Within r2SCAN, Pd2Si2Sr in I4/mmm is found to have an unscreened free-electron (Drude) plasma energy of 5.40 eV, a smallest principal value of unscreened ħω_p of 5.30 eV, a ħω of the lowest plasmon of 14.33 eV, a quasi-static Q_LSPR (−ε1/ε2) at 633 nm of 1.0, a solar absorptance αs (opaque) of 36 % and a luminous transmittance of a 10 nm thick film of 51 %. Hf2NTaTi in P4/mmm was studied in r2SCAN, where its unscreened free-electron (Drude) plasma energy equals 4.37 eV, its smallest principal value of unscreened ħω_p equals 4.31 eV, its ħω of the lowest plasmon equals 19.04 eV, its solar absorptance αs (opaque) equals 43 %, its luminous transmittance of a 10 nm thick film equals 22 % and its width of the photon-energy range with hyperbolic dispersion equals 0.00 eV. Within r2SCAN, lanthanum aluminum germanide in P-6m2 is found to have an unscreened free-electron (Drude) plasma energy of 2.33 eV, a smallest principal value of unscreened ħω_p of 2.13 eV, a ħω of the lowest plasmon of 14.04 eV, a quasi-static Q_LSPR (−ε1/ε2) at 633 nm of 0.09, a solar absorptance αs (opaque) of 45 % and a luminous transmittance of a 10 nm thick film of 36 %. ThNiCd in Cmcm was studied in r2SCAN, where its unscreened free-electron (Drude) plasma energy equals 4.15 eV, its smallest principal value of unscreened ħω_p equals 2.70 eV, its ħω of the lowest plasmon equals 13.07 eV, its quasi-static Q_LSPR (−ε1/ε2) at 633 nm equals 0.17, its solar absorptance αs (opaque) equals 38 % and its luminous transmittance of a 10 nm thick film equals 20 %. NdNi2Sb2 in I4/mmm was studied in r2SCAN, where its unscreened free-electron (Drude) plasma energy equals 4.37 eV, its smallest principal value of unscreened ħω_p equals 4.16 eV, its ħω of the lowest plasmon equals 15.45 eV, its quasi-static Q_LSPR (−ε1/ε2) at 633 nm equals 0.02, its solar absorptance αs (opaque) equals 46 % and its luminous transmittance of a 10 nm thick film equals 31 %. La4SSb2Te in Imma was studied in r2SCAN+rVV10, where its unscreened free-electron (Drude) plasma energy equals 3.33 eV, its smallest principal value of unscreened ħω_p equals 3.19 eV, its ħω of the lowest plasmon equals 1.26 eV, its above-plasmon transparency window width equals 0.00 eV, its solar absorptance αs (opaque) equals 62 % and its luminous transmittance of a 10 nm thick film equals 50 %. AgSe3Te2 in Immm was studied in r2SCAN+rVV10, where its unscreened free-electron (Drude) plasma energy equals 5.32 eV, its smallest principal value of unscreened ħω_p equals 4.37 eV, its ħω of the lowest plasmon equals 6.56 eV, its quasi-static Q_LSPR (−ε1/ε2) at 633 nm equals 0.56, its solar absorptance αs (opaque) equals 25 % and its luminous transmittance of a 10 nm thick film equals 18 %. YZr4S8 in R-3m was studied in r2SCAN, where its unscreened free-electron (Drude) plasma energy equals 3.37 eV, its smallest principal value of unscreened ħω_p equals 1.90 eV, its ħω of the lowest plasmon equals 1.55 eV, its above-plasmon transparency window width equals 0.72 eV, its solar absorptance αs (opaque) equals 63 % and its luminous transmittance of a 10 nm thick film equals 71 %.